First-principles data

Li$_{5}$Ba$_{3}$N [P6$_{3}$/mcm, No. 193]
functional: r2SCAN
enthalpy of formation: -0.16 eV/atom

Fe2GaMoO6 [R3]
functional: HSE06
enthalpy of formation: -1.75 eV/atom

TiFe$_{3}$Co$_{8}$Al$_{4}$ [P4/mmm, No. 123]
functional: r2SCAN
enthalpy of formation: -0.43 eV/atom

Th$_{2}$PaGe$_{2}$ [P4/mbm, No. 127]
functional: r2SCAN
enthalpy of formation: -0.62 eV/atom

YbCO [C2/m, No. 12]
functional: r2SCAN+rVV10
enthalpy of formation: -1.89 eV/atom

Cs$_{3}$TaS$_{4}$ [I-43m, No. 217]
functional: HSE06
enthalpy of formation: -1.38 eV/atom

Sc$_{2}$IrPd [Fm-3m, No. 225]
functional: PBEsol
enthalpy of formation: -0.98 eV/atom

ZrRuN2 [R-3m]
functional: rev-vdW-DF2
remark: doubtful: it includes the strain energy of another functional's geometry
enthalpy of formation: -0.96 eV/atom

Ba$_{2}$Mn$_{2}$SnAs$_{4}$ [P-4m2, No. 115]
functional: r2SCAN+rVV10
enthalpy of formation: -0.87 eV/atom

Pt$_{6}$Si$_{2}$Ge [P-6, No. 174]
functional: PET-OMAD-S (machine-learned potential)
enthalpy of formation: -0.58 eV/atom

HfTa$_{3}$Ge$_{2}$ [P4mm, No. 99]
functional: PBE
enthalpy of formation: -0.38 eV/atom

Th$_{2}$S$_{3}$ [Pnma, No. 62]
functional: PBE
enthalpy of formation: -1.97 eV/atom
measured: formation enthalpy = -258.6 kcal/mol (298 K, solution calorimetry)

InAuPdSn [P3m1, No. 156]
functional: PBE
enthalpy of formation: -0.35 eV/atom

benitoite-type BaSnSi₃O₉
functional: r2SCAN
enthalpy of formation: -2.89 eV/atom

Rb$_{2}$Ba(O$_{2}$)$_{2}$ [I-42d, No. 122]
functional: r2SCAN
enthalpy of formation: -1.53 eV/atom

YRh$_{2}$Zn$_{3}$ [Cmmm, No. 65]
functional: r2SCAN
enthalpy of formation: -0.57 eV/atom